Calculations on orthorhombic CuO (Pbcm, orthorhombic) with r2SCAN+U+rVV10 yield a maximum altermagnetic splitting ΔE_max of 0.11 eV, a mean altermagnetic band splitting of 0.015 eV and a stabilization energy of the best altermagnetic state over the best non-altermagnetic state of 5.6 meV per magnetic atom.

With DFT (r2SCAN), we obtain for monoclinic Nb₂FeNiLaCa₂SrO₁₂ (Cc, monoclinic) a maximum altermagnetic splitting ΔE_max of 0.19 eV, a mean altermagnetic band splitting of 0.024 eV and a stabilization energy of the best altermagnetic state over the best non-altermagnetic state of 10.4 meV per magnetic atom.

Calculations on monoclinic Ti₃O₅ (C2/c, monoclinic) with r2SCAN+U yield a maximum altermagnetic splitting ΔE_max of 0.34 eV, a mean altermagnetic band splitting of 0.089 eV and a stabilization energy of the best altermagnetic state over the best non-altermagnetic state of 1.8 meV per magnetic atom.

With r2SCAN+U, we obtain for tetragonal TcTiO₄ (P4̄2₁m, tetragonal) a maximum altermagnetic splitting ΔE_max of 0.32 eV, a mean altermagnetic band splitting of 0.071 eV and a stabilization energy of the best altermagnetic state over the best non-altermagnetic state of -0.1 meV per magnetic atom.